Compound	Symmetry	Method	Remark	net magnetisation [μB per formula unit]
TlCaF3	Pnma	DFT-r2SCAN	-	0.00
Ni3AlO6	P-3m1	DFT-r2SCAN	the magnetic order is undecided	3.0
Mn2PBr	P-6m2	rev-vdW-DF2	another spin order may be lower	5.51
Fe4Ni2InGa	P-4m2	DFT-r2SCAN	another spin order may be lower	10.77